1. FeCrTe5 (space group Pnnm): r2SCAN+rVV10 unit cell volume (28 atoms) 742.0 Å³
2. CoNiAgAl (space group Pmm2): EAM (force field) unit cell volume (4 atoms) 56.54 Å³